- Pb₃SnHgSe₅ (space group R3m, No. 160): r2SCAN meta-GGA unit-cell volume (hexagonal axes, Z = 3) 834.1 Å³
- SrBaF₄ (space group R3̄m, No. 166): PBEsol+D3 unit cell volume (hexagonal axes) 314.2 Å³, number of atoms in the cell 18
- Zr2VW (space group R-3m): DFT (PBEsol) cell volume (hexagonal axes, Z = 3) 217.6 Å³
- LiGe (space group I4₁/a, No. 88): DFT (PBEsol) unit cell volume 538.6 Å³, number of formula units Z 16
- Rb2Sr2AsSb (space group P4mm): HSE06 hybrid DFT volume of the unit cell 258.0 Å³, number of formula units Z 1
- Na₃C₄H (space group Pmma, No. 51): r2SCAN+rVV10 volume of the unit cell (Z = 2) 258.6 Å³, volume per atom 16.16 Å³
- Al₂PAs (space group Cm, No. 8): r2SCAN meta-GGA cell volume 346.8 Å³, number of formula units Z 4
- HfIrCoIn (space group Imm2): PET-OMat-S (machine-learned potential) volume of the unit cell 131.6 Å³, number of formula units Z 2
- Mn₅SiC (space group Cmcm, No. 63): r2SCAN meta-GGA unit-cell volume 625.5 Å³, number of formula units Z 8
- Rb3TaO8 (space group I-42m): SevenNet-l3i5+D3(BJ) (machine-learned potential) unit-cell volume 407.6 Å³, number of atoms in the cell 24
- fcc argon: r2SCAN+D3(BJ) conventional cell volume 148.6 Å³, number of atoms in the cell 4, volume per atom 37.15 Å³
- ruthenium: DFT (PBEsol) unit cell volume (2 atoms) 26.63 Å³